Calculated properties

1. alpha-Ti (space group P63/mmc): GFN1-xTB (tight binding) unit-cell volume (2 atoms) 36.45 Å³
2. MgGeCSe (space group Pmm2, #25): rSCAN volume of the conventional unit cell (Z = 1) 72.33 Å³
3. WPb$_{3}$S$_{6}$ (space group Fm$\bar{3}$m, #225): PET-OMAD-S (machine-learned potential) volume of the conventional unit cell 1007 Å³, number of atoms in the cell 40
4. PdBaCsS$_{7}$ (space group Cm, #8): r2SCAN+rVV10 volume of the unit cell 1071 Å³, number of atoms in the cell 40, volume per atom 26.78 Å³
5. AuCoSi$_{2}$As$_{2}$ (space group R3m, #160): MACE-MPA-0 (machine-learned potential) unit-cell volume (hexagonal axes) 306.7 Å³, number of formula units Z 3, volume per atom 17.04 Å³
6. Al$_{8}$NiTiPt$_{2}$Co$_{4}$ (space group Imm2, #44): PET-MAD-S 1.6 (machine-learned potential) unit cell volume (Z = 2) 411.9 Å³, volume per atom 12.87 Å³
7. Ir$_{3}$CsGe$_{5}$ (space group P6/mmm, #191): r2SCAN+rVV10 cell volume (9 atoms) 209.8 Å³, volume per atom 23.31 Å³
8. Ni$_{2}$PbF$_{6}$ (space group P$\bar{3}$1m, #162): PBEsol volume of the conventional unit cell (9 atoms) 125.2 Å³
9. Pd$_{3}$Ca$_{2}$Ge (space group R$\bar{3}$m, #166): r2SCAN volume of the unit cell (hexagonal axes) 336.2 Å³, number of formula units Z 3
10. SnSr$_{2}$O$_{3}$Se (space group Ama2, #40): r2SCAN unit cell volume (28 atoms) 577.5 Å³, volume per atom 20.63 Å³
11. Cd$_{2}$RbCsSbAs (space group P1, #1): PBEsol volume of the unit cell 771.1 Å³, number of formula units Z 4
12. Fe$_{5}$Ge (space group P$\bar{3}$m1, #164): PBEsol cell volume V (6 atoms) 67.68 Å³, volume per atom 11.28 Å³
13. SnGe (space group Pmma, #51): PBE+D3(BJ) unit-cell volume 117.6 Å³, number of atoms in the cell 4
14. TaSi3C4 (space group P3m1): PET-OMat-S (machine-learned potential) cell volume 91.49 Å³, number of atoms in the cell 8
15. Ni$_{3}$Cu$_{2}$S$_{4}$ (space group P$\bar{3}$m1, #164): r2SCAN+rVV10 conventional cell volume (9 atoms) 125.8 Å³
16. SrGa$_{2}$O$_{4}$ (strontium gallate) (space group Pnma, #62): r2SCAN unit-cell volume (28 atoms) 307.6 Å³
17. ReZr$_{18}$Sc$_{17}$ (space group C2, #5): PBEsol conventional cell volume (72 atoms) 1614 Å³
18. ReW$_{4}$S$_{9}$Te (space group Cm, #8): rVV10 unit-cell volume 586.3 Å³, number of formula units Z 2, volume per atom 19.54 Å³
19. Sn$_{2}$TlF$_{5}$ (space group P2$_{1}$/m, #11): optB86b-vdW unit cell volume 309.6 Å³, number of formula units Z 2, volume per atom 19.35 Å³
20. Ni$_{2}$Zr$_{2}$Mg (space group P4/mbm, #127): r2SCAN cell volume 170.9 Å³, number of atoms in the cell 10
21. CuPt-ordered In$_{2}$AsSb (space group R3m, #160): SevenNet-l3i5 (machine-learned potential) conventional cell volume (hexagonal axes) 397.4 Å³, number of atoms in the cell 12
22. Co$_{2}$Y$_{3}$Si$_{2}$ (space group Pbcm, #57): r2SCAN unit-cell volume 528.4 Å³, number of formula units Z 4, volume per atom 18.87 Å³
23. monoclinic AlGaO$_{3}$: r2SCAN+rVV10 unit-cell volume (20 atoms) 199.0 Å³
24. NbBa$_{3}$Sb$_{3}$O (space group Pnma, #62): r2SCAN+rVV10 unit cell volume 1157 Å³, number of formula units Z 4, volume per atom 36.15 Å³
25. In$_{3}$As$_{2}$Sb (space group I$\bar{4}$m2, #119): AM05 volume of the conventional unit cell 366.4 Å³, number of atoms in the cell 12, volume per atom 30.53 Å³
26. delta-HAlO$_{2}$ (space group Pmn2$_{1}$, #31): PBEsol+D3(BJ) unit-cell volume 55.60 Å³, number of atoms in the cell 8
27. LaPdCuZn (space group R3m): HSE06 volume of the conventional unit cell (hexagonal axes) 245.5 Å³, number of formula units Z 3, volume per atom 20.46 Å³
28. PtRu$_{2}$ (space group P6$_{3}$/mmc, #194): PET-OMAD-S (machine-learned potential) cell volume V 83.28 Å³, number of atoms in the cell 6
29. MgAg2Al (space group Fm-3m): PBEsol unit-cell volume (Z = 4) 265.2 Å³
30. cubic cesium lead bromide: LDA conventional cell volume 191.1 Å³, number of atoms in the cell 5
31. GeClI (space group Pnma, #62): rev-vdW-DF2 unit cell volume 359.5 Å³, number of formula units Z 4
32. BeCu$_{2}$SiSe$_{4}$ (space group I$\bar{4}$2m, #121): r2SCAN cell volume 315.4 Å³, number of atoms in the cell 16, volume per atom 19.71 Å³